Calculated properties

Calculations on Bi2TaTi8 in C2/m with DFT (r2SCAN) yield a volume of the unit cell (22 atoms) of 408.1 Å³.
With PET-OMat-S (machine-learned potential), we obtain for PtS6Se2Zr3 in R-3m a volume of the unit cell (hexagonal axes, 36 atoms) of 846.5 Å³.
Calculations on BiCsTe2 in P-3m1 with r2SCAN+rVV10 yield a volume of the unit cell of 162.5 Å³ and a number of atoms in the cell of 4.
With r2SCAN+U, we obtain for AcNiF6 in P-1 a volume of the unit cell (8 atoms) of 98.80 Å³ and a volume per atom of 12.35 Å³.
Calculations on Ga2O3 in P3_121 with DFT (PBE) yield a volume of the unit cell of 210.5 Å³, a number of atoms in the cell of 15 and a volume per atom of 14.04 Å³.
Calculations on SiTa3 in P4_2/n with DFT (r2SCAN) yield a volume of the unit cell (32 atoms) of 537.0 Å³.
With SCAN, we obtain for alpha-cristobalite SiO2 in P41212 a volume of the unit cell of 172.9 Å³, a number of atoms in the cell of 12 and a volume per atom of 14.40 Å³.
Calculations on B2C2HgIn in P-3m1 with r2SCAN+rVV10 yield a volume of the unit cell of 75.13 Å³ and a number of formula units Z of 1.